Computed values

With r²SCAN + spin-orbit coupling, we obtain for orthorhombic MgHg$_{2}$S$_{3}$ (Cmc2$_{1}$, #36) (remark: The undoped crystal's own electrons and holes change the coefficient by 10 μV/K or more up to 10¹⁸ per cm³ at 900 K, and the second set's often at heavier doping and lower temperature too. Those values hang on the gap, and on giving electrons and holes the same relaxation time. r2SCAN usually makes a gap too narrow. HSE06 gives these bands a gap of 1.74 eV) a Seebeck coefficient at zero doping and T = 600 K of -758 μV/K and a Seebeck coefficient at zero doping and T = 900 K of -495 μV/K.

With r²SCAN + spin-orbit coupling, we obtain for Sb2Se3 (Fdd2) (remark: The undoped crystal's own electrons and holes change the coefficient by 10 μV/K or more up to 10¹⁸ per cm³ at 300 K, up to 10¹⁹ at 600 K and up to 10²⁰ at 900 K, and the second set's often at heavier doping and lower temperature too. Those values, of which some even have their sign reversed, hang on the gap, and on giving electrons and holes the same relaxation time. r2SCAN usually makes a gap too narrow. HSE06 gives these bands a gap of 0.39 eV) a Seebeck coefficient along c at zero doping and T = 300 K of 39 μV/K, a Seebeck coefficient along c at zero doping and T = 600 K of 89 μV/K and a Seebeck coefficient along c at zero doping and T = 900 K of 91 μV/K.

With r²SCAN + spin-orbit coupling, we obtain for Ag2Te2O7 (Imma) (remark: The undoped crystal's own electrons and holes change the coefficient by 10 μV/K or more up to 10²¹ per cm³ at 300 K, up to 10²¹ at 600 K and up to 10²¹ at 900 K, and the second set's often at heavier doping and lower temperature too. Those values, of which some even have their sign reversed, hang on the overlap, and on giving electrons and holes the same relaxation time. r2SCAN can close a real gap. HSE06 gives these bands a gap of 0.65 eV; The holes are so heavy that they may hop rather than move in bands, which the calculation assumes) a Seebeck coefficient along c at zero doping and T = 300 K of -56 μV/K, a Seebeck coefficient along c at zero doping and T = 600 K of -79 μV/K and a Seebeck coefficient along c at zero doping and T = 900 K of -84 μV/K.

With HSE06 + spin-orbit coupling, we obtain for In2Se3 (Cc) an intrinsic thermopower along the most conductive direction at 900 K of -380 μV/K, an intrinsic Seebeck coefficient along the second most conductive axis at 900 K of -710 μV/K and a S (undoped, third-best conducting axis, 900 K) of -775 μV/K.

Calculations on Zn2In2S5 (R3m) with r²SCAN + spin-orbit coupling (remark: The undoped crystal's own electrons and holes change the coefficient by 10 μV/K or more up to 10¹⁹ per cm³ at 600 K and up to 10¹⁹ at 900 K, and the second set's often at heavier doping and lower temperature too. Those values, of which some even have their sign reversed, hang on the gap, and on giving electrons and holes the same relaxation time. r2SCAN usually makes a gap too narrow. HSE06 gives these bands a gap of 0.85 eV) yield a Seebeck coefficient at zero doping and T = 300 K of -392 μV/K, a Seebeck coefficient at zero doping and T = 600 K of -187 μV/K and a Seebeck coefficient at zero doping and T = 900 K of -118 μV/K.

With r²SCAN + spin-orbit coupling, we obtain for monoclinic AgAuTe (C2/m, #12) (remark: The undoped crystal's own electrons and holes change the coefficient by 10 μV/K or more up to 10²¹ per cm³ at 300 K, up to 10²¹ at 600 K and up to 10²¹ at 900 K, and the second set's often at heavier doping and lower temperature too. Those values hang on the overlap, and on giving electrons and holes the same relaxation time. r2SCAN can close a real gap. HSE06 gives these bands no gap) a S (undoped, third-best conducting axis, 300 K) of 5 μV/K, a S (undoped, third-best conducting axis, 600 K) of 8 μV/K and a S (undoped, third-best conducting axis, 900 K) of 8 μV/K.

Calculations on tetragonal SiTe$_{2}$ (silicon ditelluride) (I-42d, #122) with r²SCAN + spin-orbit coupling (remark: The undoped crystal's own electrons and holes change the coefficient by 10 μV/K or more up to 10¹⁸ per cm³ at 900 K, and the second set's often at heavier doping and lower temperature too. Those values hang on the gap, and on giving electrons and holes the same relaxation time. r2SCAN usually makes a gap too narrow. HSE06 gives these bands a gap of 1.35 eV) yield a Seebeck coefficient at zero doping and T = 600 K of -97 μV/K and a Seebeck coefficient at zero doping and T = 900 K of -122 μV/K.

Calculations on tetragonal Cu$_{2}$CdSnTe$_{4}$ (I-42m, #121) with r²SCAN + spin-orbit coupling (remark: The undoped crystal's own electrons and holes change the coefficient by 10 μV/K or more up to 10¹⁹ per cm³ at 300 K, up to 10²⁰ at 600 K and up to 10²⁰ at 900 K, and the second set's often at heavier doping and lower temperature too. Those values, of which some even have their sign reversed, hang on the gap, and on giving electrons and holes the same relaxation time. r2SCAN usually makes a gap too narrow. HSE06 gives these bands a gap of 0.51 eV) yield a Seebeck coefficient at zero doping and T = 300 K of -84 μV/K, a Seebeck coefficient at zero doping and T = 600 K of -60 μV/K and a Seebeck coefficient at zero doping and T = 900 K of -42 μV/K.

Calculations on monoclinic palladium diselenide with HSE06 + spin-orbit coupling yield a Seebeck coefficient at zero doping and T = 600 K of -244 μV/K and a Seebeck coefficient at zero doping and T = 900 K of -175 μV/K.

Calculations on α-gold monoselenide with r²SCAN + spin-orbit coupling (remark: The undoped crystal's own electrons and holes change the coefficient by 10 μV/K or more up to 10²¹ per cm³ at 300 K, up to 10²¹ at 600 K and up to 10²¹ at 900 K, and the second set's often at heavier doping and lower temperature too. Those values, of which some even have their sign reversed, hang on the overlap, and on giving electrons and holes the same relaxation time. r2SCAN can close a real gap. HSE06 gives these bands no gap) yield a Seebeck coefficient at zero doping and T = 600 K of -12 μV/K and a Seebeck coefficient at zero doping and T = 900 K of -21 μV/K.

Calculations on BTe (R-3m) with HSE06 + spin-orbit coupling yield a Seebeck coefficient along c at zero doping and T = 900 K of 538 μV/K.

Calculations on Ag2AuAsS4 (I-4) with r²SCAN + spin-orbit coupling (remark: The undoped crystal's own electrons and holes change the coefficient by 10 μV/K or more up to 10¹⁸ per cm³ at 300 K, up to 10¹⁹ at 600 K and up to 10²⁰ at 900 K, and the second set's often at heavier doping and lower temperature too. Those values, of which some even have their sign reversed, hang on the gap, and on giving electrons and holes the same relaxation time. r2SCAN usually makes a gap too narrow. HSE06 gives these bands a gap of 0.83 eV) yield a Seebeck coefficient at zero doping and T = 300 K of -247 μV/K, a Seebeck coefficient at zero doping and T = 600 K of -118 μV/K and a Seebeck coefficient at zero doping and T = 900 K of -86 μV/K.

Calculations on orthorhombic Ag$_{2}$SnTeS$_{2}$ (Cmc2$_{1}$, #36) with r²SCAN + spin-orbit coupling (remark: The undoped crystal's own electrons and holes change the coefficient by 10 μV/K or more up to 10¹⁸ per cm³ at 600 K and up to 10¹⁹ at 900 K, and the second set's often at heavier doping and lower temperature too. Those values, of which some even have their sign reversed, hang on the gap, and on giving electrons and holes the same relaxation time. r2SCAN usually makes a gap too narrow. HSE06 gives these bands a gap of 1.06 eV) yield a Seebeck coefficient at zero doping and T = 300 K of -655 μV/K, a Seebeck coefficient at zero doping and T = 600 K of -318 μV/K and a Seebeck coefficient at zero doping and T = 900 K of -209 μV/K.

With r²SCAN + spin-orbit coupling, we obtain for hexagonal HfIr$_{3}$B$_{4}$ (P6$_{3}$/m, #176) (remark: The undoped crystal's own electrons and holes change the coefficient by 10 μV/K or more up to 10²¹ per cm³ at 300 K, up to 10²¹ at 600 K and up to 10²¹ at 900 K, and the second set's often at heavier doping and lower temperature too. Those values, of which some even have their sign reversed, hang on the overlap, and on giving electrons and holes the same relaxation time. r2SCAN can close a real gap. HSE06 gives these bands no gap) a Seebeck tensor component S$_{aa}$ at 300 K without doping of -10 μV/K, a Seebeck tensor component S$_{aa}$ at 600 K without doping of -14 μV/K, a Seebeck tensor component S$_{aa}$ at 900 K without doping of -18 μV/K, a Seebeck coefficient along c at zero doping and T = 300 K of 8 μV/K, a Seebeck coefficient along c at zero doping and T = 600 K of 12 μV/K and a Seebeck coefficient along c at zero doping and T = 900 K of 11 μV/K.

Calculations on orthorhombic SrSnSeS (Pmm2, #25) with HSE06 + spin-orbit coupling yield a Seebeck coefficient at zero doping and T = 300 K of 186 μV/K, a Seebeck coefficient at zero doping and T = 600 K of 119 μV/K and a Seebeck coefficient at zero doping and T = 900 K of 96 μV/K.

With HSE06 + spin-orbit coupling, we obtain for rhombohedral MgSb$_{2}$Te$_{4}$ (R-3m, #166) a Seebeck tensor component S$_{aa}$ at 300 K without doping of -444 μV/K, a Seebeck tensor component S$_{aa}$ at 600 K without doping of -242 μV/K, a Seebeck tensor component S$_{aa}$ at 900 K without doping of -183 μV/K, a Seebeck coefficient along c at zero doping and T = 300 K of 389 μV/K, a Seebeck coefficient along c at zero doping and T = 600 K of 97 μV/K and a Seebeck coefficient along c at zero doping and T = 900 K of -140 μV/K.

Calculations on Ba2BiSbS5 (Cmc21) with r²SCAN + spin-orbit coupling (remark: The undoped crystal's own electrons and holes change the coefficient by 10 μV/K or more up to 10²⁰ per cm³ at 300 K, up to 10²⁰ at 600 K and up to 10²⁰ at 900 K, and the second set's often at heavier doping and lower temperature too. Those values hang on the gap, and on giving electrons and holes the same relaxation time. r2SCAN can close a real gap. HSE06 gives these bands a gap of 0.22 eV) yield a Seebeck coefficient along c at zero doping and T = 300 K of 180 μV/K, a Seebeck coefficient along c at zero doping and T = 600 K of 182 μV/K and a Seebeck coefficient along c at zero doping and T = 900 K of 183 μV/K.

With r²SCAN + spin-orbit coupling, we obtain for β-MoSi2 (P6222) (remark: The undoped crystal's own electrons and holes change the coefficient by 10 μV/K or more up to 10¹⁹ per cm³ at 300 K, up to 10²⁰ at 600 K and up to 10²⁰ at 900 K, and the second set's often at heavier doping and lower temperature too. Those values hang on the gap, and on giving electrons and holes the same relaxation time. HSE06 gives these bands a gap of 0.54 eV) a Seebeck tensor component S$_{aa}$ at 300 K without doping of -52 μV/K, a Seebeck tensor component S$_{aa}$ at 600 K without doping of -30 μV/K, a Seebeck tensor component S$_{aa}$ at 900 K without doping of -10 μV/K, a Seebeck coefficient along c at zero doping and T = 300 K of 46 μV/K, a Seebeck coefficient along c at zero doping and T = 600 K of 69 μV/K and a Seebeck coefficient along c at zero doping and T = 900 K of 111 μV/K.

With r²SCAN + spin-orbit coupling, we obtain for YAg3Se3 (R-3) (remark: The undoped crystal's own electrons and holes change the coefficient by 10 μV/K or more up to 10¹⁸ per cm³ at 900 K, and the second set's often at heavier doping and lower temperature too. Those values hang on the gap, and on giving electrons and holes the same relaxation time. r2SCAN usually makes a gap too narrow. HSE06 gives these bands a gap of 1.49 eV) a Seebeck tensor component S$_{aa}$ at 600 K without doping of -593 μV/K, a Seebeck tensor component S$_{aa}$ at 900 K without doping of -402 μV/K, a Seebeck coefficient along c at zero doping and T = 600 K of -579 μV/K and a Seebeck coefficient along c at zero doping and T = 900 K of -403 μV/K.

With HSE06 + spin-orbit coupling, we obtain for RhSeF (P3m1) a Seebeck tensor component S$_{aa}$ at 900 K without doping of -336 μV/K and a Seebeck coefficient along c at zero doping and T = 900 K of 360 μV/K.

With HSE06 + spin-orbit coupling, we obtain for hexagonal WMoSe$_{3}$S (P-6m2, #187) a Seebeck coefficient at zero doping and T = 600 K of -192 μV/K and a Seebeck coefficient at zero doping and T = 900 K of -157 μV/K.

Calculations on half-Heusler TiPtSn (F-43m) with r²SCAN + spin-orbit coupling (remark: The undoped crystal's own electrons and holes change the coefficient by 10 μV/K or more up to 10¹⁸ per cm³ at 600 K and up to 10¹⁹ at 900 K, and the second set's often at heavier doping and lower temperature too. Those values hang on the gap, and on giving electrons and holes the same relaxation time) yield a Seebeck coefficient at zero doping and T = 600 K of -42 μV/K and a Seebeck coefficient at zero doping and T = 900 K of 36 μV/K.

Calculations on YN (P63/mmc) with r²SCAN + spin-orbit coupling yield a Seebeck coefficient at zero doping and T = 600 K of -53 μV/K and a Seebeck coefficient at zero doping and T = 900 K of -51 μV/K.

With HSE06 + spin-orbit coupling, we obtain for monoclinic CaP$_{2}$ (P2$_{1}$/c, #14) an intrinsic thermopower along the most conductive direction at 900 K of 126 μV/K, an intrinsic Seebeck coefficient along the second most conductive axis at 900 K of 144 μV/K and a S (undoped, third-best conducting axis, 900 K) of -378 μV/K.